DFT results

La8Ir3PdTe4 (R-3m) / r²SCAN+rVV10 / ΔE_hull: 39 meV/atom / energy of cohesion: 5.73 eV/atom / density of states at the Fermi energy: 0.80 per eV per atom / unrenormalised electronic heat capacity coefficient: 30.2 mJ/(mol K²) / D_calc: 7.92 g/cm³ / formation enthalpy with spin-orbit coupling: -1.270 eV/atom